{"compound": "alpha-BaCu₂Se₂", "method": "CHGNet 0.3.0 (machine-learned potential)", "conventional cell volume (20 atoms) [Å³]": 446.2}
{"compound": "titanium manganese ruthenium antimonide TiMnRu₄Sb₂", "space_group": "P4/mmm, No. 123", "method": "r2SCAN+rVV10", "conventional cell volume (8 atoms) [Å³]": 120.2}
{"compound": "Zn₃Cd₃SSe₅", "space_group": "P3m1, No. 156", "method": "PET-OMat-S (machine-learned potential)", "conventional cell volume [Å³]": 313.1, "number of formula units Z": 1}
{"compound": "MnP-type VS", "method": "GGA-PBEsol", "conventional cell volume [Å³]": 103.9, "number of atoms in the cell": 8}
{"compound": "AlAg intermetallic", "space_group": "P4/nmm, No. 129", "method": "GGA-PBEsol", "conventional cell volume [Å³]": 65.08, "number of formula units Z": 2, "volume per atom [Å³]": 16.27}
{"compound": "rubidium lithium oxide RbLiO", "space_group": "P4/nmm, No. 129", "method": "GGA-PBEsol", "remark": "doubtful", "conventional cell volume (6 atoms) [Å³]": 100.1}
{"compound": "PbZr₃O₄F₆", "space_group": "Fm-3m, No. 225", "method": "r²SCAN", "conventional cell volume [Å³]": 1312, "number of formula units Z": 8}
{"compound": "Y3Ga5O12", "space_group": "Ia-3d", "method": "r²SCAN", "conventional cell volume [Å³]": 1853, "number of atoms in the cell": 160}
{"compound": "anti-Ruddlesden-Popper Ca4Sb2O", "space_group": "I4/mmm", "method": "r2SCAN+rVV10", "conventional cell volume [Å³]": 352.8, "number of formula units Z": 2}
{"compound": "Tl₂Hf₅Se₈Br₆", "space_group": "P-3, No. 147", "method": "r2SCAN+rVV10", "conventional cell volume (Z = 1) [Å³]": 593.5}
{"compound": "PaGeO₄F", "space_group": "C2/m, No. 12", "method": "r²SCAN", "conventional cell volume (28 atoms) [Å³]": 421.7}
{"compound": "indium gallium antimonide InGaSb₂", "space_group": "P3m1, No. 156", "method": "r²SCAN", "conventional cell volume [Å³]": 127.1, "number of atoms in the cell": 4}
{"compound": "K2NbCl2Br4", "space_group": "C2/m", "method": "GGA-PBEsol", "conventional cell volume (18 atoms) [Å³]": 523.9}
{"compound": "yttrium iridium boride YIrB₄", "space_group": "Cmmm, No. 65", "method": "r²SCAN", "conventional cell volume [Å³]": 246.0, "number of formula units Z": 4, "volume per atom [Å³]": 10.25}
{"compound": "Ta₄Rh intermetallic", "space_group": "I4/m, No. 87", "method": "r²SCAN", "conventional cell volume (Z = 2) [Å³]": 170.7, "volume per atom [Å³]": 17.07}
{"compound": "rutile VO2", "space_group": "P42/mnm", "method": "GGA-PBEsol", "conventional cell volume (Z = 2) [Å³]": 57.83}
{"compound": "GeSi₇C₈", "space_group": "P3m1, No. 156", "method": "CHGNet 0.3.0 (machine-learned potential)", "conventional cell volume (16 atoms) [Å³]": 171.2}
{"compound": "hcp Au", "method": "GGA-PBE", "conventional cell volume (2 atoms) [Å³]": 35.96}
{"compound": "Ti₃Si₄C₇", "space_group": "R3m, No. 160", "method": "r²SCAN", "conventional cell volume (hexagonal axes) [Å³]": 483.0, "number of atoms in the cell": 42}
{"compound": "V₂Cu₃Pd₃ intermetallic", "space_group": "C222, No. 21", "method": "HSE", "remark": "not the ground state; doubtful", "conventional cell volume (Z = 2) [Å³]": 225.8}
{"compound": "CoC₄N₂H₄Cl₂", "space_group": "Cmmm, No. 65", "method": "r²SCAN", "conventional cell volume [Å³]": 306.8, "number of atoms in the cell": 26}
{"compound": "aluminum tantalum carbide AlTaC₂", "space_group": "P3m1, No. 156", "method": "GGA-PBEsol", "conventional cell volume [Å³]": 94.95, "number of atoms in the cell": 8, "volume per atom [Å³]": 11.87}
{"compound": "Mg₆Ga₂Al intermetallic", "space_group": "C2/m, No. 12", "method": "r²SCAN", "conventional cell volume [Å³]": 356.8, "number of formula units Z": 2}
{"compound": "AlB₃N₃As", "space_group": "R3m, No. 160", "method": "MS-PBEl", "conventional cell volume (hexagonal axes, 24 atoms) [Å³]": 215.7}